Computed values

[DFT-PBEsol] SiC [P-6m2]: unit cell volume (4 atoms) = 43.66 Å³, volume per atom = 10.91 Å³
[DFT-PBEsol] Co2ZnSn [P4/mmm]: unit cell volume (Z = 1) = 51.79 Å³
[DFT-HSE06] Au6TeSe6 [R-3m]: unit cell volume (hexagonal axes, Z = 3) = 924.2 Å³, volume per atom = 23.70 Å³
[DFT-r2SCAN] RbKLi2Mn4As4 [P4/nmm]: unit cell volume = 526.3 Å³, number of atoms in the cell = 24